Computed values

Formula; Space group; System; Functional; Remark; Result
CuAc2LiO2Se2; P-4m2; -; DFT (r2SCAN); -; bulk elastic modulus 69 GPa
Sc4As2SeS; P2/m; -; DFT (r2SCAN); -; theoretical VBM–CBM gap 0.00 eV
Cu2PtLa8; C2/m; -; DFT (r2SCAN); -; "average QTAIM charge of La 0.72 e; average QTAIM charge of Pt -2.31 e; average QTAIM charge of Cu -1.71 e"
Y2Mg6Ca; P-31m; neutral vacancy on the Ca sublattice, 54-atom cell, from the pure elements; hybrid DFT (HSE06); doubtful: it includes the strain energy of another functional's geometry; formation energy 1.18 eV
monolayer CaI2 stacked on monolayer Cu2WS4; -; -; r²SCAN+rVV10 with HSE06 band edges; this method failed a lab check: barrier for holes; valence band step from the top layer to the bottom layer 0.744 eV
Cu7KP16; P1; -; DFT (r2SCAN); -; formation energy per atom -0.12 eV/atom
Au3Ag2Ge; Cmmm; -; DFT (r2SCAN); -; "Ge 4p PDOS per atom integrated over occupied states 2.8; centre of gravity of the occupied Ge 4p states with respect to the Fermi energy -4.37 eV"
tetragonal AuCsBr3 perovskite; I4/mmm; -; r²SCAN + SOC; The undoped crystal's own electrons and holes change the coefficient by 10 μV/K or more up to 10¹⁹ per cm³ at 600 K and up to 10¹⁹ at 900 K, and the second set's often at heavier doping and lower temperature too. Those values hang on the gap, and on giving electrons and holes the same relaxation time. r2SCAN usually makes a gap too narrow. HSE06 gives these bands a gap of 0.72 eV; "thermopower S (undoped, T = 300 K) -32 μV K⁻¹; thermopower S (undoped, T = 600 K) -21 μV K⁻¹; thermopower S (undoped, T = 900 K) -14 μV K⁻¹"
Hf3C2; Fddd; -; DFT (r2SCAN); -; "shear modulus 126 GPa; Young's modulus 306 GPa"
bismuth sulphate; C2/c; p-type conduction; r²SCAN + SOC; -; "S at carrier concentration 1e+18 cm⁻³ and T = 300 K 755 μV K⁻¹; S at carrier concentration 1e+19 cm⁻³ and T = 300 K 557 μV K⁻¹; S at carrier concentration 1e+20 cm⁻³ and T = 300 K 358 μV K⁻¹; S at carrier concentration 1e+21 cm⁻³ and T = 300 K 159 μV K⁻¹"
Hf6NiGe2; P-62m; -; DFT (r2SCAN); -; density of states at the Fermi level with spin-orbit coupling 0.77 per eV per atom
amorphous Se-Ge-As-S (29 at.% Ge, 24 at.% As and 12.2 at.% S, balance Se); -; -; hybrid DFT (HSE06); a learned potential made the glass; theoretical E_gap (excl. tail states) 1.970 eV
Al6IrSi2 (10-10) surface; P-62m; 17.3 Å film; mBEEF; -; DOS near EF (about ±0.2 eV) 0.207 states/eV per atom
KCu2S2O10H2 (2 0 -1) surface; C2/m; terminated by O over SO and H, from the bulk band edges; hybrid DFT (HSE06); -; surface ionization energy 9.74 eV
LaMo3(BO3)4; R32; -; r²SCAN+U and HSE06; signs depend on the cell's orientation; "e11 component of the piezoelectric stress tensor 0.48 C/m2; e14 component of the piezoelectric stress tensor -0.39 C/m2"
Rh4LaCa; F-43m; -; DFT (r2SCAN); -; "Bader volume averaged over Ca sites 12.5 Å^3; Bader volume averaged over La sites 19.9 Å^3; Bader volume averaged over Rh sites 19.2 Å^3"
CrV12Si3; Pmmm; -; DFT (r2SCAN); -; Fermi-level density of states 0.97 per eV per atom
amorphous Zn0.7Y0.3O0.7N0.3 on 4H-SiC; -; -; dielectric-dependent PBE0; a learned potential made the glass; theoretical insulator bandgap Eg 2.683 eV
C7H7NO6Sr; P-1; -; r²SCAN+rVV10; -; "effective mass of holes at 15° to the c-axis 2.7 m0; effective mass of holes at 18° to the b-axis 5.0 m0; hole effective mass at 7 degrees from the direction perpendicular to the bc plane 35 m0"
Ti2ScN2; Immm; -; r²SCAN+DMFT at 600 K, paramagnetic; -; "ratio of the DMFT effective mass to the band mass 1.13; DMFT instantaneous local magnetic moment 1.472 μB; band gap of the paramagnetic state from DMFT 0.0 eV"
GaRuSr2N; P4/mmm; -; DFT (r2SCAN); -; "Ru NQCC (absolute value) 203 MHz; frequency of the uppermost Ru NQR line 60.9 MHz; electric field gradient (EFG) Vzz at gallium nuclei -3.95 ×10²¹ V/m²; asymmetry parameter η of the Ga EFG tensor 0.00; Ga NQCC (absolute value) 16.3 MHz; frequency of the uppermost Ga NQR line 8.17 MHz"
ordered SnTe0.2Se0.8; C2/m; -; HSE06 + SOC; -; "undoped electrical conductivity over relaxation time along the best-conducting direction at 300 K 0.34 ×10¹⁸ per Ω m s; undoped electrical conductivity over relaxation time along the best-conducting direction at 600 K 3.2 ×10¹⁸ per Ω m s; undoped electrical conductivity over relaxation time along the best-conducting direction at 900 K 8.3 ×10¹⁸ per Ω m s; second-highest principal conductivity over scattering time at 300 K without doping 0.30 ×10¹⁸ per Ω m s; second-highest principal conductivity over scattering time at 600 K without doping 2.9 ×10¹⁸ per Ω m s; second-highest principal conductivity over scattering time at 900 K without doping 7.9 ×10¹⁸ per Ω m s"
CsSbS2; P21/c; -; r²SCAN + SOC; -; r²SCAN bandgap including SOC 2.15 eV
ZnIr2B2; I4/mmm; -; DFT (r2SCAN); -; bandgap calculated with spin–orbit coupling (SOC) 0.00 eV